Computed values

According to DFT-LDA, TiNbCrN3 (P-3m1, no. 164) (remark: another spin order may be lower) has a net moment per formula unit of 1.90 μB.
At the DFT-LDA level, YMgGe (P-62m, no. 189) shows a net moment per formula unit of 0.00 μB.